Within r2SCAN, Nb2CoIr5 (space group Amm2) is found to have a Bader volume averaged over Nb sites of 11.3 Å^3, a Bader volume averaged over Co sites of 10.9 Å^3 and a Bader volume averaged over Ir sites of 16.5 Å^3. Within r2SCAN, FeRu4Ir4 (space group I4/mmm) is found to have a Bader volume averaged over Fe sites of 9.7 Å^3, a Bader volume averaged over Ru sites of 13.0 Å^3 and a Bader volume averaged over Ir sites of 15.4 Å^3. Within r2SCAN, orthorhombic Pd5SrSi3 (space group #63) is found to have a Bader volume averaged over Sr sites of 19.2 Å^3, a Bader volume averaged over Pd sites of 18.8 Å^3 and a Bader volume averaged over Si sites of 14.2 Å^3. KPaO2Se (space group P4mm) was studied in r2SCAN, where its Bader volume averaged over K sites equals 18.7 Å^3, its Bader volume averaged over Pa sites equals 17.7 Å^3, its Bader volume averaged over O sites equals 16.9 Å^3 and its Bader volume averaged over Se sites equals 35.7 Å^3. Within r²SCAN+U, MnZrSnO6 (space group P42nm) is found to have a Bader volume averaged over Mn sites of 6.8 Å^3, a Bader volume averaged over Zr sites of 10.0 Å^3, a Bader volume averaged over Sn sites of 9.9 Å^3 and a Bader volume averaged over O sites of 12.6 Å^3. Within r2SCAN, tetragonal YbAsO4 (space group #141) is found to have a Bader volume averaged over Yb sites of 11.6 Å^3, a Bader volume averaged over As sites of 7.6 Å^3 and a Bader volume averaged over O sites of 14.2 Å^3. Within r2SCAN, trigonal Pt9Ca3B2As (space group #164) is found to have a Bader volume averaged over Ca sites of 12.5 Å^3, a Bader volume averaged over Pt sites of 21.3 Å^3, a Bader volume averaged over B sites of 5.5 Å^3 and a Bader volume averaged over As sites of 16.0 Å^3. Within r²SCAN+rVV10, orthorhombic ZnPt(NH3)4(C2O4)2·4H2O (space group #71) is found to have a Bader volume averaged over N sites of 14.9 Å^3, a Bader volume averaged over H sites of 2.5 Å^3, a Bader volume averaged over Zn sites of 8.6 Å^3, a Bader volume averaged over Pt sites of 24.5 Å^3, a Bader volume averaged over C sites of 5.4 Å^3 and a Bader volume averaged over O sites of 17.5 Å^3. orthorhombic Cd3CaO4 (space group #65) was studied in r2SCAN, where its Bader volume averaged over Ca sites equals 11.1 Å^3, its Bader volume averaged over Cd sites equals 14.2 Å^3 and its Bader volume averaged over O sites equals 12.9 Å^3. Within r2SCAN, orthorhombic Ga3V2Ti2 (space group #65) is found to have a Bader volume averaged over Ti sites of 11.9 Å^3, a Bader volume averaged over V sites of 12.5 Å^3 and a Bader volume averaged over Ga sites of 18.0 Å^3. Within r2SCAN, monoclinic YCs3F7 (space group #8) is found to have a Bader volume averaged over Cs sites of 36.9 Å^3, a Bader volume averaged over Y sites of 12.1 Å^3 and a Bader volume averaged over F sites of 17.5 Å^3. monoclinic AuAg2RhBa8 (space group #10) was studied in r2SCAN, where its Bader volume averaged over Ba sites equals 45.3 Å^3, its Bader volume averaged over Rh sites equals 48.4 Å^3, its Bader volume averaged over Ag sites equals 56.4 Å^3 and its Bader volume averaged over Au sites equals 55.6 Å^3. orthorhombic Pt5Ni6W (space group #71) was studied in r2SCAN, where its Bader volume averaged over W sites equals 13.0 Å^3, its Bader volume averaged over Ni sites equals 10.1 Å^3 and its Bader volume averaged over Pt sites equals 16.4 Å^3. Within r²SCAN+rVV10, monoclinic C15H20O3 (space group #4) is found to have a Bader volume averaged over C sites of 8.9 Å^3, a Bader volume averaged over H sites of 6.8 Å^3 and a Bader volume averaged over O sites of 14.9 Å^3. Within r2SCAN, monoclinic Ga4Sr3Ge4 (space group #12) is found to have a Bader volume averaged over Sr sites of 20.1 Å^3, a Bader volume averaged over Ga sites of 22.5 Å^3 and a Bader volume averaged over Ge sites of 27.5 Å^3. Within r²SCAN+rVV10, monoclinic C14H15N3OS (space group #4) is found to have a Bader volume averaged over C sites of 9.7 Å^3, a Bader volume averaged over H sites of 6.1 Å^3, a Bader volume averaged over O sites of 17.7 Å^3, a Bader volume averaged over N sites of 12.2 Å^3 and a Bader volume averaged over S sites of 24.9 Å^3. Within r²SCAN+U, triclinic V2NiTe2O10 (space group #2) is found to have a Bader volume averaged over Ni sites of 8.8 Å^3, a Bader volume averaged over V sites of 6.5 Å^3, a Bader volume averaged over Te sites of 16.2 Å^3 and a Bader volume averaged over O sites of 12.5 Å^3. Within r²SCAN+U+rVV10, α-MoCl2 is found to have a Bader volume averaged over Mo sites of 13.1 Å^3 and a Bader volume averaged over Cl sites of 28.4 Å^3. rhombohedral Pd6Ba2SiB (space group #166) was studied in r2SCAN, where its Bader volume averaged over Ba sites equals 23.7 Å^3, its Bader volume averaged over Pd sites equals 20.0 Å^3, its Bader volume averaged over Si sites equals 15.8 Å^3 and its Bader volume averaged over B sites equals 7.9 Å^3. trigonal As (space group #164) was studied in r²SCAN+rVV10, where its Bader volume averaged over As sites equals 25.3 Å^3. Y3Pt2Sn3 (space group Cmcm) was studied in r2SCAN, where its Bader volume averaged over Y sites equals 16.6 Å^3, its Bader volume averaged over Pt sites equals 28.4 Å^3 and its Bader volume averaged over Sn sites equals 26.8 Å^3. Rh5GaAl2 (space group Pbam) was studied in r2SCAN, where its Bader volume averaged over Rh sites equals 17.5 Å^3, its Bader volume averaged over Ga sites equals 10.3 Å^3 and its Bader volume averaged over Al sites equals 5.3 Å^3. Within r2SCAN, CdPa2O6 (space group Immm) is found to have a Bader volume averaged over Cd sites of 13.6 Å^3, a Bader volume averaged over Pa sites of 15.0 Å^3 and a Bader volume averaged over O sites of 12.2 Å^3. monoclinic SrBaSiSe4 (space group #11) was studied in r²SCAN+rVV10, where its Bader volume averaged over Ba sites equals 27.9 Å^3, its Bader volume averaged over Sr sites equals 19.5 Å^3, its Bader volume averaged over Si sites equals 7.8 Å^3 and its Bader volume averaged over Se sites equals 36.8 Å^3. Within r2SCAN, orthorhombic AlZnAg (space group #44) is found to have a Bader volume averaged over Ag sites of 20.2 Å^3, a Bader volume averaged over Zn sites of 15.3 Å^3 and a Bader volume averaged over Al sites of 11.7 Å^3. rhombohedral LuCsPo2 (space group #166) was studied in r²SCAN+rVV10, where its Bader volume averaged over Cs sites equals 40.4 Å^3, its Bader volume averaged over Lu sites equals 17.1 Å^3 and its Bader volume averaged over Po sites equals 51.4 Å^3. Y2Ir3Ge5 (space group Ibam) was studied in r2SCAN, where its Bader volume averaged over Y sites equals 15.3 Å^3, its Bader volume averaged over Ir sites equals 22.5 Å^3 and its Bader volume averaged over Ge sites equals 16.3 Å^3. YTe (space group P-6m2) was studied in r²SCAN+rVV10, where its Bader volume averaged over Y sites equals 19.4 Å^3 and its Bader volume averaged over Te sites equals 39.1 Å^3. Within r2SCAN, monoclinic Al2Pd3Ti4 (space group #12) is found to have a Bader volume averaged over Ti sites of 11.6 Å^3, a Bader volume averaged over Pd sites of 22.4 Å^3 and a Bader volume averaged over Al sites of 12.9 Å^3. Ac2NHTe (space group I-4m2) was studied in r2SCAN, where its Bader volume averaged over Ac sites equals 25.2 Å^3, its Bader volume averaged over N sites equals 18.4 Å^3, its Bader volume averaged over H sites equals 9.4 Å^3 and its Bader volume averaged over Te sites equals 44.2 Å^3. tetragonal Al8Cu4Sm (space group #139) was studied in r2SCAN, where its Bader volume averaged over Sm sites equals 18.5 Å^3, its Bader volume averaged over Cu sites equals 18.3 Å^3 and its Bader volume averaged over Al sites equals 13.1 Å^3. Within r2SCAN, tetragonal PtNi3La2P4 (space group #115) is found to have a Bader volume averaged over La sites of 19.2 Å^3, a Bader volume averaged over Ni sites of 12.1 Å^3, a Bader volume averaged over Pt sites of 19.0 Å^3 and a Bader volume averaged over P sites of 16.8 Å^3.